Task: estimate the r2SCAN meta-GGA result for ScHfTaO6 (space group P42nm).
Answer: bulk modulus 219 GPa

Q: What does optB88-vdW give for substitutional molybdenum on the hafnium site in hexagonal Hf2NiAl3 (space group P6_3/mmc) (1/12 substitution) (remark: doubtful: it includes the strain energy of another functional's geometry)?
A: The substitution energy is 0.40 eV.

Q: What does HSE06 hybrid DFT give for Magnéli phase V7O13?
A: The theoretical least direct gap is 0.48 eV.

Q: What does r2SCAN meta-GGA give for SrCaF4 (space group I41/amd) (at 600 K)?
A: The lattice thermal conductivity is 2.5 W/(m K), the isotopically pure lattice thermal conductivity is 2.5 W/(m K), the lattice thermal conductivity in 100 nm grains is 2.2 W/(m K), the lattice thermal diffusivity is 0.92 mm²/s, the isochoric heat capacity is 2.72 MJ/(m³ K) and the heat capacity weighted anharmonic linewidth percent of frequency is 7.2.

Task: estimate the r2SCAN meta-GGA result for natrolite (Na2Al2Si3O10·2H2O).
Answer: powder d 0.13 pm/V, largest d with pump and harmonic polarised alike 0.18 pm/V and Miller ratio 0.074 pm/V

Q: What does r2SCAN+rVV10 give for hexagonal Rb3TeS2 (space group P-62m)?
A: The field gradient Vzz (Te) is 84.5 ×10²¹ V/m², the field gradient's asymmetry (Te) is 0.00, the field gradient Vzz (S) is 28.6 ×10²¹ V/m², the field gradient's asymmetry (S) is 0.00, the quadrupole coupling size (S) is 48.0 MHz and the highest NQR line (S) is 24.0 MHz.

Task: estimate the r2SCAN+U+rVV10 result for tetragonal Tl3Cu2Br2Cl5 (space group I4/mmm).
Answer: states at Fermi level with spin-orbit coupling 0.16 per eV per atom

Task: estimate the r2SCAN+rVV10 result for rhombohedral Ba3TbInS6 (space group R-3c).
Answer: nearest neighbours (In–S) 2.63 Å, nearest neighbours (Tb–S) 2.77 Å and nearest neighbours (Ba–S) 3.16 Å